First-principles data

MACE-MPA-0 (machine-learned potential) gives monoclinic AgVS2 (C2/m) a volume of the unit cell (Z = 2) of 139.6 Å³ and a volume per atom of 17.45 Å³.

r2SCAN meta-GGA predicts that monoclinic SrAg2SnS2Se2 (C2) has a volume of the unit cell of 409.8 Å³ and a number of formula units Z of 2.

BEEF-vdW predicts that rhombohedral La2Sc2AlN5 (R3m) has a volume of the unit cell (hexagonal axes) of 407.6 Å³ and a number of formula units Z of 3.

HSE06 hybrid DFT gives monoclinic Hg2Mg4SSe5 (Cm) a volume of the unit cell (Z = 2) of 640.8 Å³.

PET-MAD-S 1.6+D3(BJ) (machine-learned potential) gives triclinic C27H22N2O (P-1) a volume of the unit cell (104 atoms) of 934.4 Å³ and a volume per atom of 8.985 Å³.

PET-OMat-S (machine-learned potential) gives cubic Ta6SnGe (Pm-3) a volume of the unit cell of 145.3 Å³ and a number of formula units Z of 1.

r2SCAN meta-GGA predicts that monoclinic YMn2H (C2/m) has a volume of the unit cell (Z = 4) of 252.3 Å³ and a volume per atom of 15.77 Å³.

r2SCAN meta-GGA predicts that ScAgGa (Imm2) has a volume of the unit cell (12 atoms) of 221.9 Å³ and a volume per atom of 18.49 Å³.

r2SCAN meta-GGA predicts that hexagonal Ba5Rh3 (P63/mcm) has a volume of the unit cell of 513.8 Å³, a number of atoms in the cell of 16 and a volume per atom of 32.11 Å³.

DFT (PBEsol) gives trigonal Li3Ta2BiO9 (P-3m1) a volume of the unit cell (Z = 1) of 190.8 Å³.

r2SCAN+rVV10 gives monoclinic Li3PaV2Te6 (C2/m) a volume of the unit cell (24 atoms) of 603.4 Å³.

r2SCAN meta-GGA predicts that monoclinic GdBiFe2O6 (P21/m) has a volume of the unit cell of 234.2 Å³ and a number of formula units Z of 2.